BaInGa [P-6m2, #187] by r2SCAN => magnitude of the In quadrupole coupling constant 86.3 MHz, highest zero-field quadrupole resonance frequency of the In nuclei 14.4 MHz, Vzz(Ga) 2.95 ×10²¹ V/m², EFG asymmetry parameter η at the Ga site 0.00, magnitude of the Ga quadrupole coupling constant 12.2 MHz, highest zero-field quadrupole resonance frequency of the Ga nuclei 6.10 MHz
Ba2ScPd4Sb3 [P-4m2, #115] by r2SCAN => magnitude of the Sc quadrupole coupling constant 18.9 MHz, highest zero-field quadrupole resonance frequency of the Sc nuclei 4.06 MHz
LaScB12 [P4/mmm] by r2SCAN => magnitude of the Sc quadrupole coupling constant 1.65 MHz, highest zero-field quadrupole resonance frequency of the Sc nuclei 0.353 MHz
NdAlH6 [R-3m, #166] by r2SCAN => magnitude of the H quadrupole coupling constant 0.049 MHz, highest zero-field quadrupole resonance frequency of the H nuclei 0.045 MHz